Compound, Space group, Method, Remark, Result
Rb3Sb2I6Br3, P-3m1, r2SCAN+rVV10, -, conventional cell volume 580.0 Å³; number of atoms in the cell 14
tetragonal U3Bi2N2, I4/mmm, DFT-r2SCAN, -, unit-cell volume 314.2 Å³; number of atoms in the cell 14
orthorhombic Ba3Mg3Al8, Immm, DFT-r2SCAN, -, unit cell volume 712.6 Å³; number of formula units Z 2; volume per atom 25.45 Å³
BP, P63/mmc, GFN1-xTB (tight binding), doubtful: it relaxed to a cell whose proportions differ from the given one's by over 8%, volume of the unit cell (4 atoms) 42.64 Å³
cubic GaNb4S8, F-43m, LAK, -, cell volume V (Z = 4) 1058 Å³
ScSbSe3, R3m, r2SCAN+rVV10, -, "unit cell volume (hexagonal axes, 15 atoms) 383.4 Å³"
cubic aluminum nitride (AlN), Fm-3m, WC, -, unit cell volume (Z = 4) 67.02 Å³
monoclinic Y2Fe17C2, C2/m, DFT-r2SCAN, -, cell volume V (Z = 2) 539.7 Å³; volume per atom 12.85 Å³